First-principles data

DyFeAl4 intermetallic (No. 11) by r²SCAN -> unit cell volume 207.6 Å³, number of atoms in the cell 12
gold ruthenium oxide (Au2RuO3) (No. 12) by r²SCAN -> unit cell volume 341.0 Å³, number of atoms in the cell 24, volume per atom 14.21 Å³
NbRuMo4 intermetallic (No. 35) by r²SCAN -> cell volume V (12 atoms) 188.8 Å³, volume per atom 15.73 Å³
LaSc3N2O3 (No. 8) by MACE-MPA-0+D3(BJ) (machine-learned potential) -> unit-cell volume 243.8 Å³, number of formula units Z 2